Calculated properties

Sm3BiO6 [Ia-3] by HSE06 (remark: 4f levels left out) -> calculated least direct gap 3.51 eV, calculated band gap with spin-orbit coupling 3.29 eV
Li2RaGeS4 [I-42m] by r²SCAN -> mean electron effective mass 0.48 m_e
MgPt7In2P2 [I4/mmm] by r²SCAN -> states at the Fermi level 0.36 per eV per atom
C15H12F2N4O [P-1] by r²SCAN+rVV10 shifted to the HSE06 gap -> onset of direct absorption at 1 per μm 3.53 eV, calculated onset above band gap 0.04 eV, onset of direct absorption at 10 per μm 3.54 eV, direct absorption at 589 nm 0.00 per μm, efficiency of an ideal solar cell 0.5 μm thick by direct absorption 1.2 %
Ta2RhS6 [C2/m] by r²SCAN+rVV10 -> states at Fermi level with spin-orbit coupling 0.22 per eV per atom, cohesive energy with spin-orbit coupling 5.38 eV/atom
Cu2ZnSiS4 [Pmn21] by r²SCAN+SOC -> undoped conductivity over relaxation time (900 K) 8.9e-05 ×10¹⁸ per Ω m s
AgCu2Sn4, (10-11) thin film, about 7 Å thick (on the ordered crystal's own axes) by optPBE-vdW -> work function 4.32 eV
SrGe7P12 [R-3], at 300 K by r²SCAN -> median free path (heat carriers) 4.3 nm, median speed (heat carriers) 1.3 km/s, median lifetime (heat carriers) 3.5 ps
HfPtGe [P-62m] by r²SCAN -> calculated band gap 0.00 eV
CuIn2Se3I [Cm] by r²SCAN+rVV10 -> energy above hull 20 meV/atom, cohesive energy 3.28 eV/atom, density 5.51 g/cm³, formation energy with spin-orbit coupling -0.565 eV/atom
AgGaTe2 (110) [I-42d]/AgAlTe2 (110) [I-42d] heterointerface by r²SCAN+rVV10 with HSE06 band edges (remark: not checked against measurements) -> valence offset (film less substrate) 0.28 eV, conduction offset (film less substrate) -0.62 eV
Mn2Si(P2O7)2 [C2/c] by r²SCAN+U -> elastic constant (C11) 133 GPa, elastic constant (C12) 39.5 GPa, elastic constant (C13) 40.0 GPa, elastic constant (C22) 87.5 GPa, elastic constant (C23) 29.2 GPa, elastic constant (C33) 126 GPa
SiZrTi2O8 [P422] by PBEsol -> median energy of the optical transitions 6.079 eV
Mg2ZnGeO4 [C2/m] by HSE06+BSE -> binding energy of the lowest direct exciton 0.726 eV, energy of the lowest bright exciton 2.800 eV, onset of strong absorption (10 per μm) 2.658 eV, reflectance at 589 nm 17.76 %, refractive index at 589 nm 2.457
Ba3TiS5 [I4/mcm], neutral Ti vacancy defect, Ti-rich by r²SCAN+rVV10 -> formation energy 6.87 eV
CeYb3S6 [P21/m], (100) slab, top layer S, then Yb by r²SCAN+rVV10 -> work function 5.01 eV